compound; symmetry; functional; remark; result
ordered AgAl0.5Ga0.5S2; I-4; r²SCAN; -; conventional cell volume (16 atoms) 341.1 Å³
Cd5HgS4Te2; P3m1; r²SCAN; -; "unit cell volume 342.7 Å³; number of atoms in the cell 12; volume per atom 28.56 Å³"
Yb2O2S; P-3m1; HSE; -; "cell volume 76.25 Å³; number of atoms in the cell 5; volume per atom 15.25 Å³"
ordered CaZr0.5Ti0.5O3; I4/m; GGA-PBE; -; "volume of the unit cell 248.3 Å³; number of atoms in the cell 20"
LiMgGe; P-62m; GGA-PBE; -; "cell volume (9 atoms) 166.7 Å³; volume per atom 18.52 Å³"
Zr3Ni3Sb4; I-43d; r²SCAN; -; "unit cell volume 752.0 Å³; number of atoms in the cell 40"
Y3LuCo4C4; I-42m; HSE; doubtful; "volume of the conventional unit cell 371.7 Å³; number of atoms in the cell 24"
Mn2Fe2PdNi5; Pmmm; BEEF-vdW; -; "conventional cell volume (Z = 1) 123.1 Å³; volume per atom 12.31 Å³"
KSr2SbO; P4/mmm; MACE-MPA-0 (machine-learned potential); -; "volume of the unit cell 137.0 Å³; number of atoms in the cell 5; volume per atom 27.40 Å³"
Ag3O; P-31m; r²SCAN; -; "volume of the conventional unit cell 122.1 Å³; number of atoms in the cell 8"
TaPtSi; F-43m; GGA-PBEsol; -; unit cell volume (12 atoms) 210.4 Å³
Lu6P3As2Bi; C2/m; GGA-PBEsol; -; "volume of the unit cell (24 atoms) 533.1 Å³; volume per atom 22.21 Å³"
chalcopyrite AgAlS2; I-42d; r²SCAN; -; "volume of the unit cell (16 atoms) 339.7 Å³; volume per atom 21.23 Å³"
MgBeMn2Te4; R3m; r²SCAN; not the ground state; "cell volume (hexagonal axes) 724.8 Å³; number of atoms in the cell 24"
K3Cu2CoF9; P4/mmm; r²SCAN+U; -; "volume of the conventional unit cell 196.1 Å³; number of atoms in the cell 15; volume per atom 13.07 Å³"
K2MnS6; R-3; r²SCAN; -; "unit cell volume (hexagonal axes) 594.8 Å³; number of formula units Z 3"
InGaN2; R-3m; optB88-vdW; -; "unit-cell volume (hexagonal axes) 139.3 Å³; number of formula units Z 3"
TiAu2; I4/mmm; revPBE; -; "cell volume 105.1 Å³; number of atoms in the cell 6; volume per atom 17.52 Å³"
Cs2FeGaS4; C2/m; r²SCAN; -; "cell volume V 987.5 Å³; number of formula units Z 4; volume per atom 30.86 Å³"
ZrVW; Imma; GGA-PBE; -; "cell volume V 211.5 Å³; number of atoms in the cell 12"
Co2TiGa; Fm-3m; vdW-DF3-opt2; -; "unit cell volume 193.9 Å³; number of atoms in the cell 16"
Nb2Ag; P4/nmm; GGA-PBEsol; -; conventional cell volume (Z = 2) 103.9 Å³
Ga3AlN2P2; Cmm2; GGA-PBEsol; -; "cell volume V (16 atoms) 243.6 Å³; volume per atom 15.22 Å³"
Th2CN; R-3m; GGA-PBE; -; "volume of the conventional unit cell (hexagonal axes) 220.8 Å³; number of atoms in the cell 12; volume per atom 18.40 Å³"
TiAg2In; F-43m; rMS-RPBEl; -; "conventional cell volume 289.9 Å³; number of atoms in the cell 16; volume per atom 18.12 Å³"
CaFe2GeO6; C2; PBE+U; -; volume of the unit cell (Z = 4) 494.4 Å³
LiHo(CN2)2; C2/c; r²SCAN+rVV10; -; "volume of the conventional unit cell 384.0 Å³; number of formula units Z 4; volume per atom 12.00 Å³"
Ga5Pb; Cmmm; r²SCAN; -; "volume of the unit cell 247.9 Å³; number of formula units Z 2"
Ga3Al2N3P2; R3m; GGA-PBEsol; -; unit cell volume (hexagonal axes, 30 atoms) 429.8 Å³
Sr2HfNbO6; P4/mmm; GGA-PBEsol; -; "unit cell volume 133.6 Å³; number of atoms in the cell 10"
CaV2O4; Fddd; r²SCAN+U; -; "conventional cell volume 672.6 Å³; number of atoms in the cell 56; volume per atom 12.01 Å³"
Ba3Pd2Cu2; R-3m; r²SCAN+rVV10; -; volume of the conventional unit cell (hexagonal axes, Z = 3) 652.5 Å³